{"formula": "CaY2Cu", "sg": "P4/mmm", "xc": "DFT (r2SCAN)", "Vzz at the Cu nucleus [×10²¹ V/m²]": 0.87, "EFG asymmetry (Cu)": 0.00, "magnitude of CQ(Cu) [MHz]": 4.63, "highest ν_NQR(Cu) [MHz]": 2.32}
{"formula": "Suzuki-type Na6CdCl8", "case": "Cd interstitial", "xc": "r2SCAN with HSE06 band edges", "remark": "further charges may be stable", "(2+/1+) level relative to the valence band maximum [eV]": 3.42, "(2+/1+) level's depth below the conduction band minimum [eV]": 2.17, "(1+/0) level relative to the valence band maximum [eV]": 3.66, "(1+/0) level's depth below the conduction band minimum [eV]": 1.93}
{"formula": "YPt5Al2", "sg": "I4/mmm", "xc": "DFT (r2SCAN)", "Vzz at the Y nucleus [×10²¹ V/m²]": 0.07, "EFG asymmetry (Y)": 0.00, "Vzz at the Al nucleus [×10²¹ V/m²]": -0.47, "EFG asymmetry (Al)": 0.00, "magnitude of CQ(Al) [MHz]": 1.68, "highest ν_NQR(Al) [MHz]": 0.504}
{"formula": "NaB(OH)4", "sg": "P212121", "xc": "DFT (r2SCAN)", "largest linear electro-optic coefficient [pm/V]": 0.67, "maximum electro-optic figure of merit n³r [pm/V]": 2.29, "highest n³r normalized by the relative permittivity in the field direction [pm/V]": 0.38}
{"formula": "Mn3Ir on top of a-HfO2", "xc": "DFT (r2SCAN)", "remark": "a learned potential made the glass; this method failed a lab check: effective work function on HfO₂", "effective work function [eV]": 4.225}
{"formula": "ZnPt3O6", "sg": "Cmmm", "case": "at 600 K", "xc": "DFT (r2SCAN)", "cubic-to-harmonic force ratio in percent at classical thermal displacements": 17, "4ph percentage of the scattering rate of heat-carrying modes": 17, "coherences' conductivity κC as a percentage of total lattice thermal conductivity": 4}
{"formula": "K2Ti(OH)6", "sg": "R-3", "xc": "r2SCAN+rVV10", "second-order elastic constant C11 [GPa]": 62.3, "second-order elastic constant C12 [GPa]": 30.9, "second-order elastic constant C13 [GPa]": 9.8, "second-order elastic constant C33 [GPa]": 41.5, "second-order elastic constant C44 [GPa]": 5.5, "second-order elastic constant C14 [GPa]": -4.0}
{"formula": "Nb0.5Cr0.5Si2", "sg": "P6222", "case": "chemically disordered alloy", "xc": "DFT (r2SCAN)", "volume per atom [Å^3/atom]": 13}
{"formula": "VCo2Ni", "sg": "P4/mmm", "xc": "DFT (r2SCAN)", "shear modulus μ [GPa]": 131, "tensile modulus [GPa]": 324, "Poisson's ratio": 0.24, "D_calc [g cm⁻³]": 8.68, "universal elastic anisotropy index": 0.85}
{"formula": "Ti2AgIn", "sg": "P4/mmm", "xc": "DFT (r2SCAN)", "magnetic moment per atom [μ_B/atom]": 0.6}
{"formula": "LaMn2P2", "sg": "I4/mmm", "xc": "revTPSS", "remark": "the magnetic order is undecided", "site magnetic moment (max.) [μ_B]": 1.67, "net magnetization [T]": 0.50, "modulus of the electron spin polarization P(EF) [%]": 18, "lowest energy among non-FM spin configurations, referenced to FM [meV per magnetic atom]": 4}
{"formula": "Co2Ta9S6", "sg": "P-62m", "case": "neutral Co monovacancy, at the Co-rich extreme", "xc": "DFT (r2SCAN)", "defect formation energy without geometry optimisation [eV]": 2.00, "change in total magnetic moment [μ_B]": 1}